Computed values

| crystal | space group | functional | pressure derivative of the band gap [meV/GPa] | theoretical ∂E_g/∂(ln V) [eV] | theoretical V(∂E_g^dir/∂V) [eV] | logarithmic derivative of the magnetic moment with respect to volume | K [GPa] |
|---|---|---|---|---|---|---|---|
| RbVCl3 | P6_3/mmc, #194 | r2SCAN+U+rVV10 | -15.4 | 0.35 | 0.38 | 0.10 | 23.0 |